Simulation summary

VRh₂Zn (No. 225)
functional: r2SCAN meta-GGA
avg. spin mag. moment per V (own + induced): 1.84 Bohr magnetons

Ni₆PdO₈ (No. 225)
functional: r2SCAN meta-GGA
avg. spin mag. moment per Ni (own + induced): 1.85 Bohr magnetons

GdYO₃ (No. 62)
functional: r2SCAN meta-GGA
avg. spin mag. moment per Gd (own + induced): 7 Bohr magnetons

BaLa2VO5 (Immm)
functional: r2SCAN meta-GGA
avg. spin mag. moment per V (own + induced): 2.83 Bohr magnetons

Ta₂VO₆ (No. 162)
functional: r2SCAN+U
remark: Some of its fitted couplings may be false, so none of these values can be relied on
avg. spin mag. moment per V (own + induced): 3 Bohr magnetons

SrMn(AsO4)2 (C2/m)
functional: r2SCAN+U
avg. spin mag. moment per Mn (own + induced): 3 Bohr magnetons

Ag₂CuAlO₄ (No. 10)
functional: r2SCAN meta-GGA
avg. spin mag. moment per Cu (own + induced): 1.86 Bohr magnetons

Y₃Ni₇Rh₂ (No. 166)
functional: r2SCAN meta-GGA
avg. spin mag. moment per Rh (own + induced): 0.46 Bohr magnetons

AgZrSi2O7 (C2)
functional: r2SCAN meta-GGA
avg. spin mag. moment per Ag (own + induced): 1 Bohr magnetons

C₁₄H₁₂CuN₄O₄ (No. 14)
functional: r2SCAN+rVV10
avg. spin mag. moment per Cu (own + induced): 1 Bohr magnetons

MnMo₂S₄ (No. 12)
functional: r2SCAN meta-GGA
avg. spin mag. moment per Mn (own + induced): 4.61 Bohr magnetons
avg. spin mag. moment per Mo (own + induced): 0.44 Bohr magnetons

Ba3Cu2O4F2 (I4/mmm)
functional: r2SCAN meta-GGA
avg. spin mag. moment per Cu (own + induced): 0.59 Bohr magnetons

Li₃Gd(BO₃)₂ (No. 14)
functional: r2SCAN meta-GGA
avg. spin mag. moment per Gd (own + induced): 7 Bohr magnetons

Tl₂NiMn₂O₆ (No. 148)
functional: r2SCAN+U+rVV10
avg. spin mag. moment per Ni (own + induced): 2 Bohr magnetons
avg. spin mag. moment per Mn (own + induced): 3 Bohr magnetons

ZnMnSnO₄ (No. 91)
functional: r2SCAN+U
avg. spin mag. moment per Mn (own + induced): 5 Bohr magnetons

K₂CaEuSb₂ (No. 115)
functional: r2SCAN+U
avg. spin mag. moment per Eu (own + induced): 6.97 Bohr magnetons

RhGeF₆ (No. 2)
functional: r2SCAN meta-GGA
avg. spin mag. moment per Rh (own + induced): 1 Bohr magnetons

Na₁₄Fe₂O₉ (No. 2)
functional: r2SCAN+U
avg. spin mag. moment per Fe (own + induced): 4 Bohr magnetons

Hg2PdF6 (P42/mnm)
functional: r2SCAN meta-GGA
avg. spin mag. moment per Pd (own + induced): 2 Bohr magnetons

CaReBr₆ (No. 148)
functional: r2SCAN+rVV10
avg. spin mag. moment per Re (own + induced): 3 Bohr magnetons